First-principles data

At the r2SCAN level, Ta4Nb5Rh (P4/mmm) shows a unit cell volume of 175.7 Å³ and a number of formula units Z of 1.